Computed values

We ran DD-RSH-CAM on Li(Sr) in cubic SrTiO3 [#221] (remark: The perfect crystal gains by a distortion that a defect or a carrier set off in another calculation, so it is probably unstable at 0 K, and these numbers are for the undistorted form) and found that its transition level above valence band (+1/-1) is 1.13 eV and its transition level below conduction band (+1/-1) is 3.13 eV.

When CaGaSbO5 [#15] is calculated with r²SCAN, the quadrupole coupling size (Ga) is 12.8 MHz, the highest NQR line (Ga) is 6.87 MHz, the field gradient Vzz (Sb) is -3.12 ×10²¹ V/m², the field gradient's asymmetry (Sb) is 0.60, the quadrupole coupling size (Sb) is 40.9 MHz and the highest NQR line (Sb) is 11.6 MHz.

When ScMgRh4Al2 [#123] is calculated with r²SCAN, the permittivity at 633 nm (ε2) is 21.

When conduction electrons in Sc3VO7 [#20] is calculated with r²SCAN + spin-orbit coupling, the highest power factor over relaxation time (300 K) is 8.9 ×10¹⁰ W/(m K² s), the highest power factor over relaxation time (600 K) is 19 ×10¹⁰ W/(m K² s) and the highest power factor over relaxation time (900 K) is 25 ×10¹⁰ W/(m K² s).

We ran rev-vdW-DF2 on SnVS4 [R3m] and found that its density is 4.229 g/cm³, its mean distance to the nearest neighbour is 2.495 Å, its lattice constant a is 3.412 Å, its lattice constant c is 34.80 Å and its mean distance from the Sn site to its 6 nearest neighbours is 2.568 Å.

When Ca3PtP2 [#62] is calculated with r²SCAN, the mean Bader charge (Ca) is 1.39 e, the mean Bader charge (Pt) is -1.11 e and the mean Bader charge (P) is -1.54 e.

When Cu3SeS [#186] is calculated with HSE06, the calculated band gap is 0.00 eV.

We ran vdW-DF2 on LaNi2Ga [R-3m] (on the lattice of LaNi2Si) and found that its mean Fermi velocity is 4.194 10⁵ m/s.

When TiW [#38] is calculated with r²SCAN, the states at the Fermi level per eV per atom of its element (Ti 3d) is 1.05 and the states at the Fermi level per eV per atom of its element (W 5d) is 0.54.

When YAuOS [#17] is calculated with r²SCAN, the bulk modulus is 70 GPa.

We ran r²SCAN on Ba2PtGaO6 [R-3m] and found that its log moment slope with log volume is 0.09 and its hydrostatic bulk modulus is 127 GPa.

When BaCuF4 [#36] (evaluated at temperature T = 300 K) is calculated with r²SCAN, the lattice thermal conductivity (a) is 1.3 W/(m K), the lattice thermal conductivity (b) is 0.94 W/(m K) and the lattice thermal conductivity (c) is 1.6 W/(m K).

When Gd(CN2)Cl [#11] is calculated with r²SCAN, the net moment is 0.00 μB per atom.

When Ag2CoV2S6 [#12] is calculated with r²SCAN shifted to the HSE06 gap, the calculated onset above band gap is 0.07 eV, the onset of direct absorption at 10 per μm is 1.67 eV, the direct absorption at 589 nm is 14 per μm and the efficiency of an ideal solar cell 0.5 μm thick by direct absorption is 31.4 %.

We ran r²SCAN, from the optical spectrum on Zr8N7 [C2/m] and found that its plasma energy of the free electrons is 3.77 eV.

When TlVBr6 [#216] is calculated with HSE06, the volume is 35.0 Å³ per atom.